r2SCAN meta-GGA gives SrMg6Al2 [No. 123] (+1.5% biaxial strain in the (001) plane) (remark: doubtful) a strain along the (001) plane normal of -2.422 %. r2SCAN meta-GGA predicts that ThCr2Si2-type SrCo2Si2 (-0.5% biaxial strain in the (001) plane) has a strain along the (001) plane normal of 0.704 %. HSE06 hybrid DFT predicts that Al4SnSiTe2 [No. 82] (+1% biaxial strain in the (001) plane) has a strain along the (001) plane normal of -0.921 %.